Calculated properties

Compound, Symmetry, Functional, Unit cell volume [Å³], Number of atoms in the cell
Tl2LiKO2, Cm, DFT (r2SCAN), 258.0, 12